Computed values

- MgPtSi (P213, No. 198): r2SCAN volumetric mass density 7.39 g cm⁻³, atomisation energy per atom 4.66 eV/atom, density of states at the Fermi level 0.309 per eV per atom
- CsAg (Pm-3m, No. 221): r2SCAN volumetric mass density 4.58 g cm⁻³, energy relative to competing phases 106 meV/atom, atomisation energy per atom 1.67 eV/atom, density of states at the Fermi level 0.03 per eV per atom
- ScZr7Co16In8 (Fm-3m, No. 225): r2SCAN volumetric mass density 8.48 g cm⁻³, energy relative to competing phases 1 meV/atom, atomisation energy per atom 4.63 eV/atom, density of states at the Fermi level 0.25 per eV per atom
- PtGe2I6 (Fdd2, No. 43): r2SCAN+rVV10 volumetric mass density 4.59 g cm⁻³, energy relative to competing phases 229 meV/atom, atomisation energy per atom 2.64 eV/atom
- Ta3Al (P63/mmc, No. 194): r2SCAN volumetric mass density 13.47 g cm⁻³, mean nearest-neighbour distance 2.884 Å, length of lattice vector a 5.812 Å, cell length c 4.802 Å, mean distance d_avg of the 12 nearest atoms from the Ta site 2.916 Å
- ZrCo5 (P6/mmm, No. 191): r2SCAN volumetric mass density 8.27 g cm⁻³, atomisation energy per atom 4.97 eV/atom, density of states at the Fermi level 1.08 per eV per atom
- LiNbSi2 (I4/mmm): r2SCAN volumetric mass density 4.74 g cm⁻³, energy relative to competing phases 168 meV/atom, atomisation energy per atom 4.64 eV/atom, density of states at the Fermi level 0.19 per eV per atom
- Tl2Mg2Te3 (P-3m1, No. 164): r2SCAN+rVV10 volumetric mass density 6.12 g cm⁻³, atomisation energy per atom 2.92 eV/atom
- IrBr3 (R-3, No. 148): r2SCAN+rVV10 volumetric mass density 6.87 g cm⁻³, energy relative to competing phases -138 meV/atom, atomisation energy per atom 3.36 eV/atom; vs lab value: IrBr3 (C2/m): cohesive energy = 3.06 eV per atom (heats of formation); IrBr3 (monoclinic, C2/m): density = 6.82 g/cm³ (298 K)
- GdTa2Ge2 (P4/mmm, No. 123): r2SCAN volumetric mass density 11.27 g cm⁻³, atomisation energy per atom 6.06 eV/atom, density of states at the Fermi level 0.38 per eV per atom
- Cs5BaAs2I (Cccm, No. 66): PBE volumetric mass density 3.66 g cm⁻³, atomisation energy per atom 2.12 eV/atom, density of states at the Fermi level 0.04 per eV per atom
- Gd6SiSb2 (P-62m, No. 189): PBE volumetric mass density 7.94 g cm⁻³, energy relative to competing phases -26 meV/atom, atomisation energy per atom 4.36 eV/atom, density of states at the Fermi level 1.35 per eV per atom
- hexagonal VB2: r2SCAN volumetric mass density 5.18 g cm⁻³, energy relative to competing phases -68 meV/atom, atomisation energy per atom 6.46 eV/atom, density of states at the Fermi level 0.39 per eV per atom; vs lab value: density = 5.1 g/cm³ (hexagonal, theoretical density), cohesive energy = 438.2 kcal/mol, or 6.334 eV per atom (derived from the formation enthalpy)
- Lu3Pt4Si4 (Immm, No. 71): r2SCAN volumetric mass density 12.06 g cm⁻³, energy relative to competing phases 31 meV/atom, atomisation energy per atom 6.10 eV/atom, density of states at the Fermi level 0.49 per eV per atom
- Na2Ta3W6H11 (Imm2, No. 44): r2SCAN volumetric mass density 12.33 g cm⁻³, atomisation energy per atom 4.64 eV/atom, density of states at the Fermi level 0.18 per eV per atom
- LiBaAuBiP (P4/nmm, No. 129): r2SCAN volumetric mass density 7.82 g cm⁻³, energy relative to competing phases 30 meV/atom, atomisation energy per atom 3.33 eV/atom, density of states at the Fermi level 0.18 per eV per atom
- Na2CdSe2 (P-4m2): r2SCAN+rVV10 volumetric mass density 3.98 g cm⁻³, atomisation energy per atom 2.73 eV/atom
- L10 FePt: r2SCAN volumetric mass density 14.98 g cm⁻³, energy relative to competing phases -49 meV/atom, atomisation energy per atom 5.51 eV/atom, density of states at the Fermi level 0.62 per eV per atom; vs lab value: FePt (tetraferroplatinum, tetragonal, P4/mmm): density = 15.16 g/cm³
- Nb2IrCu (Pmm2, No. 25): r2SCAN volumetric mass density 11.88 g cm⁻³, mean nearest-neighbour distance 2.733 Å, length of lattice vector a 2.821 Å, b lattice parameter 4.512 Å, cell length c 4.848 Å, mean distance d_avg of the 12 nearest atoms from the Nb site 2.804 Å
- Ca2PBr (R-3m, No. 166): r2SCAN+rVV10 volumetric mass density 2.97 g cm⁻³, energy relative to competing phases -39 meV/atom, atomisation energy per atom 4.17 eV/atom
- LuPtGe (Pnma, No. 62): r2SCAN volumetric mass density 13.24 g cm⁻³, energy relative to competing phases -81 meV/atom, atomisation energy per atom 5.81 eV/atom, density of states at the Fermi level 0.34 per eV per atom
- K2NiPt2Se4 (Fmmm, No. 69): r2SCAN+rVV10 volumetric mass density 6.28 g cm⁻³, energy relative to competing phases 30 meV/atom, atomisation energy per atom 4.05 eV/atom
- CrIr2Pt (P3121, No. 152): r2SCAN volumetric mass density 18.62 g cm⁻³, energy relative to competing phases 29 meV/atom, atomisation energy per atom 6.10 eV/atom, density of states at the Fermi level 0.69 per eV per atom
- vulcanite (CuTe) (Pmmn, No. 59): PBEsol volumetric mass density 7.21 g cm⁻³, density of states at the Fermi level 0.36 per eV per atom; vs lab value: density = 7.09 g/cm³ (orthorhombic, 298 K)